Calculated properties

We ran r²SCAN+rVV10 on ammonium hexachlorostannate(IV) (Fm-3m) and found that its cell volume is 976.5 Å³ and its number of atoms in the cell is 68. We ran r²SCAN+SOC on Al2Ga5P3Sb4 (R3m) and found that its unit-cell volume (hexagonal axes) is 1056 Å³ and its number of formula units Z is 3. When boron monosulfide (P42/m) is calculated with r²SCAN+rVV10, the conventional cell volume (Z = 4) is 103.8 Å³. When GaAuSSe (Cm) is calculated with PBE+D3(BJ), the unit cell volume is 170.9 Å³ and the number of formula units Z is 2. We ran PBE on Ni6GeSi2 (P-62m) and found that its unit cell volume (9 atoms) is 102.9 Å³ and its volume per atom is 11.43 Å³. We ran MS2 on Ir3Ge7-type molybdenum antimonide and found that its conventional cell volume (Z = 4) is 872.4 Å³. We ran r²SCAN+rVV10 on rubidium platinum sulfide (Rb2Pt3S4) (Fmmm) and found that its cell volume is 878.8 Å³ and its number of formula units Z is 4. When Ga3NPSb (P1) is calculated with SG4, the unit cell volume is 112.7 Å³, the number of formula units Z is 1 and the volume per atom is 18.79 Å³. We ran PBEsol on rock-salt YBi (Fm-3m) and found that its volume of the conventional unit cell (8 atoms) is 242.6 Å³ and its volume per atom is 30.32 Å³. When mercury zinc antimonide (Hg2ZnSb2) (P3m1) is calculated with TM (remark: doubtful: the cell isn't fully relaxed), the volume of the unit cell (Z = 1) is 124.5 Å³. When the Zr-Ir-Ga compound Zr4IrGa (I422) is calculated with LDA, the volume of the unit cell is 227.2 Å³, the number of formula units Z is 2 and the volume per atom is 18.94 Å³. We ran vdW-DF-C09 on strontium titanium tin oxide (Sr2TiSnO6) (I4/m) and found that its unit cell volume (Z = 2) is 252.1 Å³. When silver yttrium indium sulfide (Ag2YInS4) (I-4) is calculated with SevenNet-l3i5 (machine-learned potential), the unit cell volume (Z = 2) is 424.4 Å³. When titanium iridium oxide (TiIrO4) (Pmn21) is calculated with PBEsol, the unit cell volume is 125.7 Å³, the number of atoms in the cell is 12 and the volume per atom is 10.48 Å³. When cobalt nickel ruthenium silicide (Co2NiRuSi8) (Pmm2) is calculated with PBE, the volume of the unit cell is 162.1 Å³ and the number of atoms in the cell is 12. We ran MS0 on yttrium titanium nitride (YTi2N3) (I4/mmm) and found that its volume of the unit cell is 135.6 Å³ and its number of formula units Z is 2. When Cu3ZnO4 (P-43n) is calculated with r2SCAN, the unit cell volume (Z = 2) is 161.1 Å³ and the volume per atom is 10.07 Å³. We ran r²SCAN+rVV10 on rubidium europium bromide (RbEuBr3) (I4/mcm) and found that its unit cell volume is 755.6 Å³ and its number of atoms in the cell is 20. We ran r2SCAN on strontium gold germanide (SrAu6Ge2) (P4/mmm) and found that its unit-cell volume (Z = 1) is 178.2 Å³. When Ba2Sb2O7 (C2/m) is calculated with PBEsol, the cell volume V is 436.0 Å³ and the number of atoms in the cell is 22. When STO (P4/mbm) is calculated with MACE-MPA-0 (machine-learned potential), the volume of the unit cell is 122.6 Å³ and the number of formula units Z is 2. When silver copper sulfide (Cmcm) is calculated with PBE, the unit cell volume is 230.1 Å³ and the number of atoms in the cell is 12. When silver germanide (Ag5Ge) (C2/m) is calculated with PBEsol, the cell volume V is 200.4 Å³ and the number of formula units Z is 2. When 1T-titanium diselenide is calculated with PBE+D3(BJ), the conventional cell volume is 61.56 Å³, the number of atoms in the cell is 3 and the volume per atom is 20.52 Å³.